First-principles data

Within r²SCAN, La3CuO6 [P2/m] (at 300 K) is found to have a median free path (heat carriers) of 33 nm, a median speed (heat carriers) of 2.9 km/s and a median lifetime (heat carriers) of 10 ps.
Within r²SCAN, Li2CaSiO4 [I-42m] is found to have a powder d of 0.37 pm/V, a largest d with pump and harmonic polarised alike of 0.51 pm/V and a Miller ratio of 0.054 pm/V.
Within HSE03, the (010) SnGe2SeTe2 surface [Cm, No. 8] (8.4 Å thick film) (remark: doubtful: the k-mesh, or the interpolation on it, may be too coarse) is found to have a theoretical smallest direct gap of 0.585 eV.
Mg2Cd4TeSSe4 [C2/m] was studied in GGA-PBEsol, where its volume equals 22 Å³ per atom.
Co2Pt7 [Fmmm, No. 69] was studied in r²SCAN, where its density of states within about 0.2 eV of the Fermi level equals 0.787 states/eV per atom, its spin polarisation near the Fermi level equals -27.14 % and its largest spin moment on one atom equals 2.307 μB.
Within r²SCAN, Sc4ON3 [Pm-3m, No. 221] is found to have a colour CIELAB (L*) of 34, a colour CIELAB (a*) of -3, a colour CIELAB (b*) of -29 and a colour CIELAB (C*) of 29.
O-site N (N_O) in MgSeO4 [Cmcm, No. 63] (8g site at (0.25, 0.47, 0.25)) was studied in r2SCAN with HSE06 band edges (remark: further charges may be stable), where its unpaired electrons (charge 0) equals 1 and its unpaired electrons (charge -1) equals 0.00.
VCr7 [I4/mmm] (at 6 GPa) was studied in GGA-PBEsol, where its density of states within about 0.2 eV of the Fermi level equals 0.589 states/eV per atom.
Within r2SCAN+rVV10 shifted to the HSE06 gap, Fr2RbAsI6 [Fm-3m, No. 225] is found to have an onset of direct absorption at 10 per μm of 3.23 eV, a direct absorption at 589 nm of 0.00 per μm and an efficiency of an ideal solar cell 0.5 μm thick by direct absorption of 3.7 %.
Within r²SCAN, TlInCr2O8 [P-3m1, No. 164] is found to have an energy of formation of -1.7 eV per atom.
Na2ThP2 [P-3m1, No. 164] was studied in GGA-PBEsol, where its bulk modulus equals 50 GPa.
Within r2SCAN with HSE06 band edges, Tb on Ag's site in AgInS2 [Pna21] (in the growth that favours it most) (remark: further charges may be stable) is found to have a formation energy with Fermi level at valence band top (charge +2) of -0.50 eV, a formation energy with Fermi level at valence band top (charge +1) of 1.01 eV and a formation energy with Fermi level at valence band top (charge 0) of 2.59 eV.
In experiments on PuOBr (P4/nmm), the formation enthalpy is -206.4 kcal/mol (298 K). PuOBr [P4/nmm, No. 129] was studied in r2SCAN+rVV10, where its energy of formation equals -2.9 eV per atom.
Within GGA-PBEsol, BaCaCuAl [R3m, No. 160] is found to have a lowest optical phonon at the zone centre (negative if imaginary) of 66.79 cm⁻¹, a resistivity from phonons at 300 K (in the basal plane) of 61.27 μΩ cm, a resistivity from phonons at 300 K (along c) of 79.05 μΩ cm, an electron-phonon coupling constant λ of 0.492 and an electrons' mean free path at 300 K of 4.362 nm.
SrFeTa2N4 [Cmcm, No. 63] was studied in r²SCAN, where its energy of formation equals -1.0 eV per atom.
Within r2SCAN+rVV10, BaCaCdSb2 [Cmc2_1, No. 36] is found to have a mean electron mass of 0.31 electron masses.
As-site O (O_As) in Ga27As26N [P1, No. 1] (Wyckoff position 1a at (0.87, 0.5, 0.22), chemical potentials most favourable to the defect) was studied in r2SCAN with HSE06 band edges (remark: further charges may be stable), where its formation energy with Fermi level in mid gap equals 1.77 eV.
MnAlTe4 [P2/m, No. 10] was studied in r2SCAN+rVV10, where its layer thickness between outermost nuclei equals 3.36 Å, its layer spacing in the crystal equals 6.02 Å and its shortest contact between layers equals 3.68 Å.
Within r²SCAN, NiPdGe2 [Pmn2_1, No. 31] is found to have a unscreened plasma energy of free electrons of 5.01 eV, a least unscreened plasma energy over polarisations of 4.50 eV, a lowest plasmon of 18.10 eV, a sunlight absorbed by an opaque piece of 42 %, a daylight through a 10 nm film of 20 % and a width of hyperbolic range of 0.00 eV.
Within r2SCAN+rVV10, the (0001) Gd2(C3H2O6)3·6H2O surface [R32, No. 155] (terminated by 3 H over 3 H, 3 O and Gd) is found to have a moment within spheres of topmost atoms (Gd) of 6.90 μB.
Li2Ni12P7 [P-6, No. 174] was studied in r²SCAN, where its absorption of a small sphere in water (400 to 700 nm) equals 20 μm²/μm³ and its absorption of a small sphere in water (700 to 1350 nm) equals 6.2 μm²/μm³.
Within r2SCAN with HSE06 band edges, interstitial Zr in wurtsalt ZnZrN2 [P3m1] (remark: further charges may be stable) is found to have a transition level above valence band (+1/0) of 2.34 eV, a transition level below conduction band (+1/0) of 0.87 eV, a transition level above valence band (0/-1) of 2.49 eV and a transition level below conduction band (0/-1) of 0.72 eV.
Antisite Cu on the Ge sublattice (Cu_Ge) in SrCu2GeS4 [P3_221, No. 154] (growth conditions most conducive to defect formation) was studied in r2SCAN with HSE06 band edges, where its formation energy with Fermi level at valence band top (charge -2) equals 3.55 eV and its formation energy with Fermi level at valence band top (charge -3) equals 5.61 eV.
SrAgBiCl6 [P-31c] was studied in r2SCAN+rVV10, where its quadrupole coupling size (Cl) equals 19.9 MHz and its highest NQR line (Cl) equals 10.6 MHz.
Within r²SCAN, KSr4(BO3)3 [Ama2, No. 40] is found to have a field gradient Vzz (K) of -1.65 ×10²¹ V/m², a field gradient's asymmetry (K) of 0.37, a quadrupole coupling size (K) of 2.40 MHz and a highest NQR line (K) of 1.23 MHz.
Within r2SCAN + SOC, n-type carriers in elpasolite Na2LiAlH6 is found to have a highest power factor over relaxation time (with a coefficient of at least 100 microvolt per K, 300 K) of 24 ×10¹⁰ W/(m K² s).
Nb4VRu [P4/mmm, No. 123] was studied in r²SCAN, where its states at the Fermi level equals 0.83 per eV per atom.
Within rVV10, HfNbSe2Te2 [P-3m1] is found to have a volume of 27 Å³ per atom.
Within r2SCAN + SOC, wurtzite GaSb [P63mc] (remark: The undoped crystal's own electrons and holes change the coefficient by 10 μV/K or more up to 10¹⁹ per cm³ at 600 K and up to 10¹⁹ at 900 K, and the second set's often at heavier doping and lower temperature too. Those values, of which some even have their sign reversed, hang on the gap, and on giving electrons and holes the same relaxation time. r2SCAN usually makes a gap too narrow. HSE06 gives these bands a gap of 0.50 eV) is found to have a undoped conductivity over relaxation time (300 K) of 0.012 ×10¹⁸ per Ω m s, a undoped conductivity over relaxation time (600 K) of 0.29 ×10¹⁸ per Ω m s and a undoped conductivity over relaxation time (900 K) of 1.2 ×10¹⁸ per Ω m s.
Within r²SCAN, Sr7Al10 [R-3m, No. 166] is found to have an energy of formation of -0.3 eV per atom.
Within r2SCAN+U+rVV10, LiTlMnBr6 [P312, No. 149] is found to have a distance to the next valence band of its spin of 0.09 eV.
Within r2SCAN+rVV10, the Cmcm Hf3AlN (010)/Fm-3m BaS (100) interface (remark: this method failed a lab check: work of separation) is found to have a work of separation of 1.55 J/m².